First-principles data

La₂CoCu (P4/mmm, no. 123); r²SCAN; Co quadrupolar coupling magnitude: 4.08 MHz; highest ν_NQR(Co): 0.875 MHz; principal component of the electric field gradient at the copper site: -1.23 ×10²¹ V/m²; η_Q(Cu): 0.00; Cu quadrupolar coupling magnitude: 6.53 MHz; highest ν_NQR(Cu): 3.27 MHz
Sr₂Pd₄GaGe₃ (P4̄m2, no. 115); r²SCAN; Ga quadrupolar coupling magnitude: 14.5 MHz; highest ν_NQR(Ga): 7.23 MHz
BiCuPdS₃ (P2₁2₁2₁, no. 19); r²SCAN; Cu quadrupolar coupling magnitude: 10.6 MHz; highest ν_NQR(Cu): 5.39 MHz
Na2CrTi2Se6 (P-1); r²SCAN; Cr quadrupolar coupling magnitude: 6.58 MHz; highest ν_NQR(Cr): 3.51 MHz; principal component of the electric field gradient at the titanium site: 2.10 ×10²¹ V/m²; η_Q(Ti): 0.86; Ti quadrupolar coupling magnitude: 12.5 MHz; highest ν_NQR(Ti): 2.47 MHz
La2EuSi2 (P4/mbm); r²SCAN; Eu quadrupolar coupling magnitude: 232 MHz; highest ν_NQR(Eu): 69.5 MHz; principal component of the electric field gradient at the silicon site: 2.53 ×10²¹ V/m²; η_Q(Si): 0.12
RbK₂Sn₂Br₇ (Imm2, no. 44); r2SCAN+rVV10; K quadrupolar coupling magnitude: 2.47 MHz; highest ν_NQR(K): 1.41 MHz; principal component of the electric field gradient at the tin site: -10.2 ×10²¹ V/m²; η_Q(Sn): 0.59
K₂Li₂UTe₄ (C2/m, no. 12); r2SCAN+rVV10; Li quadrupolar coupling magnitude: 0.023 MHz; highest ν_NQR(Li): 0.012 MHz
C₁₄H₁₈ClCuN₄S₂ (P1̄, no. 2); r2SCAN+rVV10; Cl quadrupolar coupling magnitude: 11.8 MHz; highest ν_NQR(Cl): 6.22 MHz
CaCoGe₃ (I4mm, no. 107); r²SCAN; Co quadrupolar coupling magnitude: 4.13 MHz; highest ν_NQR(Co): 0.884 MHz
In2GaAs3 (I-4m2); r2SCAN+rVV10; Ga quadrupolar coupling magnitude: 7.61 MHz; highest ν_NQR(Ga): 3.80 MHz
potassium persulfate (P1̄, no. 2); r²SCAN; S quadrupolar coupling magnitude: 12.8 MHz; highest ν_NQR(S): 6.42 MHz
BaMgAg₂Zn₂ (P3̄m1, no. 164); r²SCAN; Zn quadrupolar coupling magnitude: 12.7 MHz; highest ν_NQR(Zn): 3.82 MHz